DFT results

Calculations on LiRuBi2O6 in R3, no. 146 with SevenNet-l3i5 (machine-learned potential) (remark: not the ground state) yield a volume of the unit cell (hexagonal axes) of 394.7 Å³, a number of atoms in the cell of 30 and a volume per atom of 13.16 Å³.
With SevenNet-l3i5 (machine-learned potential), we obtain for PbRhCl6 in R-3m, no. 166 (remark: doubtful: it relaxed to a cell whose proportions differ from the given one's by over 8%) a unit cell volume (hexagonal axes, Z = 3) of 743.9 Å³ and a volume per atom of 30.99 Å³.
Calculations on hydrogen bromide phase III with LDA yield a conventional cell volume (Z = 4) of 143.5 Å³.
With PBEsol+D3, we obtain for Mg2CdTeO6 in R3, no. 146 a conventional cell volume (hexagonal axes, Z = 3) of 339.4 Å³.
With r2SCAN, we obtain for K4PtO5 in C2, no. 5 a unit cell volume of 349.4 Å³, a number of formula units Z of 2 and a volume per atom of 17.47 Å³.
Calculations on cobalt diselenide in Pnma, no. 62 with r2SCAN yield a unit cell volume (24 atoms) of 417.8 Å³.
With MACE-MPA-0 (a learned potential that was trained on PBE), at its own relaxed structure and not DFT's, we obtain for fersmite (calcium metaniobate) a unit-cell volume (Z = 4) of 473.8 Å³.
Calculations on BaCa2Cu2Ga2 in R-3m with optPBE-vdW yield a unit cell volume (hexagonal axes, Z = 3) of 566.0 Å³.
Calculations on CdMg2SSe2 in Imm2, no. 44 with PBE0-1/3 yield a unit cell volume (12 atoms) of 309.1 Å³.
Calculations on NaHgPS4 in I-4, no. 82 with r2SCAN yield a cell volume (Z = 2) of 374.9 Å³.
Calculations on HfZr2SiO8 in I-4, no. 82 with PBEsol yield a unit cell volume (24 atoms) of 253.2 Å³.
Calculations on orthorhombic perovskite samarium scandate with BEEF-vdW yield a unit cell volume (Z = 4) of 260.8 Å³.
Calculations on Li9NS3 in Pm-3m, no. 221 with r2SCAN yield a volume of the conventional unit cell (Z = 1) of 165.0 Å³.
Calculations on BaPt6Sb4 in I-42m, no. 121 with r2SCAN yield a unit cell volume of 483.1 Å³, a number of formula units Z of 2 and a volume per atom of 21.96 Å³.
Calculations on Nb2Ru3Sn2 in R3m, no. 160 with BEEF-vdW yield a cell volume (hexagonal axes) of 376.5 Å³ and a number of atoms in the cell of 21.
Calculations on AlB2-type titanium diboride with r2SCAN yield a unit cell volume (Z = 1) of 25.53 Å³ and a volume per atom of 8.511 Å³.
Calculations on C15HClF10N2O2 in Cmc21, no. 36 with r²SCAN+rVV10 yield a unit-cell volume (Z = 4) of 1508 Å³.
Calculations on rocksalt germanium monosulfide with rSCAN yield a volume of the unit cell (8 atoms) of 155.8 Å³.
Calculations on WNi2Os3 in Pm, no. 6 with PBE yield a conventional cell volume (Z = 1) of 80.70 Å³ and a volume per atom of 13.45 Å³.
Calculations on TiCu2Sn in P4/mmm with HSE06 yield a unit cell volume of 62.40 Å³ and a number of atoms in the cell of 4.
Calculations on ordered Ba0.5Ca0.5PtO3 in Amm2, no. 38 with MACE-MPA-0 (machine-learned potential) yield a cell volume of 261.6 Å³ and a number of atoms in the cell of 20.
With PBEsol, we obtain for Ti2CAs in R3m, no. 160 a cell volume V (hexagonal axes) of 155.1 Å³ and a number of formula units Z of 3.
With PBEsol, we obtain for TaGe in F-43m, no. 216 a unit-cell volume (Z = 4) of 194.1 Å³.
With r2SCAN, we obtain for ordered Sr0.75Ca0.25Mg2 in R3m, no. 160 a cell volume (hexagonal axes) of 1104 Å³ and a number of atoms in the cell of 36.